Computed values

compound & space group & case & functional & theoretical optical absorption edge minus bandgap (with SOC) [eV] & n(589 nm) with SOC & Δn (589 nm, with SOC) \\
\hline
NbLuO3 & Ima2, No. 46 & gap: HSE06, wavelength: 589, thickness: 500 & an independent-particle absorption spectrum with spin-orbit coupling (r²SCAN, with HSE06's shift) & 0.03 & 2.92 & 1.187 \\